r2SCAN meta-GGA predicts that Ba2Au4GeSi3 (P-4m2) has a permittivity at 633 nm (ε1) of -4.4 and a permittivity at 633 nm (ε2) of 13.

r²SCAN with spin–orbit coupling gives CuInZrSe2S (Cmcm) (remark: The undoped crystal's own electrons and holes change the coefficient by 10 μV/K or more up to 10¹⁸ per cm³ at 600 K and up to 10¹⁹ at 900 K, and the second set's often at heavier doping and lower temperature too. Those values hang on the gap, and on giving electrons and holes the same relaxation time. r2SCAN usually makes a gap too narrow. HSE06 gives these bands a gap of 0.79 eV) a undoped Seebeck coefficient (300 K) of 218 μV/K and a undoped Seebeck coefficient (600 K) of 54 μV/K.